formula	space group	functional	remark	result
double perovskite La2ZnIrO6	-	r²SCAN	-	unit cell volume 252.0 Å³; number of atoms in the cell 20
15R-ZnS	R3m, no. 160	r²SCAN	-	unit cell volume (hexagonal axes, Z = 15) 587.4 Å³
Pd6AuSb	Fm-3m, no. 225	r²SCAN	-	unit cell volume 506.6 Å³; number of formula units Z 4; volume per atom 15.83 Å³
CaPd4Al8	I4/mmm, no. 139	r²SCAN	-	unit cell volume (26 atoms) 419.9 Å³
Cd2ZnS3	P3m1	GGA-PBE	-	unit cell volume 143.6 Å³; number of formula units Z 1
TiAuAl2	P4/mmm	LDA	-	unit cell volume (4 atoms) 60.75 Å³
Si	-	GGA-PBE	-	unit cell volume (8 atoms) 164.1 Å³
InGa2AlP4	I-42m, no. 121	GGA-PBEsol	-	unit cell volume (16 atoms) 342.5 Å³
Cr2Ir	C2/m, no. 12	GGA-PBEsol	-	unit cell volume 146.0 Å³; number of atoms in the cell 12
Pd6Te5S	R32	SevenNet-0 (machine-learned potential)	doubtful: it relaxed to a cell whose proportions differ from the given one's by over 8%	unit cell volume (hexagonal axes, 36 atoms) 765.2 Å³
K2ZnF4	I4/mmm	r2SCAN+rVV10	-	unit cell volume (Z = 2) 210.0 Å³
Sn2GeTe6	P-3m1, no. 164	LDA	-	unit cell volume (Z = 1) 254.1 Å³